- CaGd2O4 [Fd-3m], at T = 300 K: r2SCAN phonon thermal conductivity (κph) 12 W/m-K, kL (no isotope scattering) 12 W/m-K, lattice thermal conductivity at a grain size of 100 nm 5.5 W/m-K, lattice contribution to the thermal diffusivity 5.7 mm²/s, heat capacity at constant volume (Cv) 2.12 MJ/(m³ K), Cv-weighted anharmonic phonon linewidth as % of frequency 2.0
- PdSiSe3 [C2/m], at T = 300 K: r²SCAN+rVV10 lattice contribution to the thermal conductivity parallel to a 1.0 W/m-K, κ_lat (b axis) 24 W/m-K, c-axis lattice thermal conductivity 1.2 W/m-K
- Hf2ZrPt4Sb4 [I-42m], at T = 600 K: r2SCAN phonon thermal conductivity (κph) 4.0 W/m-K, kL (no isotope scattering) 4.0 W/m-K, lattice thermal conductivity at a grain size of 100 nm 2.5 W/m-K, lattice contribution to the thermal diffusivity 2.2 mm²/s, heat capacity at constant volume (Cv) 1.78 MJ/(m³ K), Cv-weighted anharmonic phonon linewidth as % of frequency 1.1
- TiVO4 [Cm], at 300 K: r²SCAN+U phonon thermal conductivity (κph) 13 W/m-K, kL (no isotope scattering) 13 W/m-K, lattice thermal conductivity at a grain size of 100 nm 8.6 W/m-K, lattice contribution to the thermal diffusivity 4.7 mm²/s, heat capacity at constant volume (Cv) 2.69 MJ/(m³ K), Cv-weighted anharmonic phonon linewidth as % of frequency 2.2
- MnHC2O3 [P21/c], at 300 K: r2SCAN phonon thermal conductivity (κph) 2.1 W/m-K, kL (no isotope scattering) 2.1 W/m-K, lattice thermal conductivity at a grain size of 100 nm 1.8 W/m-K, lattice contribution to the thermal diffusivity 0.90 mm²/s, heat capacity at constant volume (Cv) 2.33 MJ/(m³ K)
- Cs2MnTiSe4 [Fddd], at T = 300 K: r²SCAN+rVV10 phonon thermal conductivity (κph) 0.64 W/m-K, kL (no isotope scattering) 0.65 W/m-K, lattice thermal conductivity at a grain size of 100 nm 0.58 W/m-K, lattice contribution to the thermal diffusivity 0.55 mm²/s, heat capacity at constant volume (Cv) 1.16 MJ/(m³ K), Cv-weighted anharmonic phonon linewidth as % of frequency 3.5
- M-type yttrium orthotantalate, at T = 600 K: r2SCAN lattice contribution to the thermal conductivity parallel to a 3.4 W/m-K, κ_lat (b axis) 2.5 W/m-K, c-axis lattice thermal conductivity 3.4 W/m-K
- Sr2MnN3 [Cmce], at T = 600 K: r2SCAN lattice contribution to the thermal conductivity parallel to a 2.4 W/m-K, κ_lat (b axis) 1.7 W/m-K, c-axis lattice thermal conductivity 2.0 W/m-K
- YOCl (yttrium oxide chloride) [R-3m], at T = 300 K: r²SCAN+rVV10 lattice contribution to the thermal conductivity parallel to a 19 W/m-K, κ_lat (b axis) 19 W/m-K, c-axis lattice thermal conductivity 1.7 W/m-K
- LaCuTeS [P21/c], at T = 600 K: r2SCAN phonon thermal conductivity (κph) 0.92 W/m-K, kL (no isotope scattering) 0.92 W/m-K, lattice thermal conductivity at a grain size of 100 nm 0.78 W/m-K, lattice contribution to the thermal diffusivity 0.54 mm²/s, heat capacity at constant volume (Cv) 1.72 MJ/(m³ K), Cv-weighted anharmonic phonon linewidth as % of frequency 6.1
- K2Sn2O3 [I213], at T = 300 K: r2SCAN phonon thermal conductivity (κph) 1.2 W/m-K, kL (no isotope scattering) 1.2 W/m-K, lattice thermal conductivity at a grain size of 100 nm 0.96 W/m-K, lattice contribution to the thermal diffusivity 0.70 mm²/s, heat capacity at constant volume (Cv) 1.76 MJ/(m³ K), Cv-weighted anharmonic phonon linewidth as % of frequency 5.1
- CeOs4B4 [P42/n], at T = 300 K: r2SCAN lattice contribution to the thermal conductivity parallel to a 12 W/m-K, κ_lat (b axis) 12 W/m-K, c-axis lattice thermal conductivity 24 W/m-K